DFT results

DFT-PBEsol predicts that monoclinic Mg2Pb2Se3Te [Cm, monoclinic] has a cell volume V of 414.1 Å³ and a number of formula units Z of 2.
DFT-PBEsol gives tetragonal La5AgS8 [I-4, tetragonal] a cell volume V (28 atoms) of 631.3 Å³.
r2SCANh predicts that triclinic Sr2SnGe3(PO4)6 [P-1, triclinic] has a cell volume V of 884.2 Å³, a number of formula units Z of 2 and a volume per atom of 12.28 Å³.
DFT (LDA) predicts that Al(SCN)S [P21/m] has a cell volume V of 164.5 Å³, a number of atoms in the cell of 10 and a volume per atom of 16.45 Å³.
r2SCAN+rVV10 predicts that monoclinic Y4AuPTe2 [P2/m, monoclinic] has a cell volume V (8 atoms) of 213.1 Å³ and a volume per atom of 26.64 Å³.
DFT-r2SCAN predicts that HfInB [P-6m2] has a cell volume V (Z = 2) of 99.30 Å³.
PET-OMat-S (machine-learned potential) gives Mg2Cd6S3Se5 [Cm] a cell volume V of 886.4 Å³, a number of atoms in the cell of 32 and a volume per atom of 27.70 Å³.
DFT-HSE06 gives triclinic Li2Al2SeS3 [P1, triclinic] a cell volume V of 164.3 Å³ and a number of atoms in the cell of 8.
DFT-r2SCAN predicts that TaNb3N4O4 [C2] has a cell volume V of 315.7 Å³, a number of formula units Z of 2 and a volume per atom of 13.16 Å³.
r2SCAN+rVV10 gives Ge4Se3S [R-3m] a cell volume V (hexagonal axes) of 1110 Å³ and a number of formula units Z of 6.
DFT-HSE06 predicts that RbInSe [P21/m] has a cell volume V (Z = 2) of 203.5 Å³ and a volume per atom of 33.91 Å³.
DFT-r2SCAN gives cubic NaMgN [P213, cubic] a cell volume V of 171.5 Å³, a number of atoms in the cell of 12 and a volume per atom of 14.29 Å³.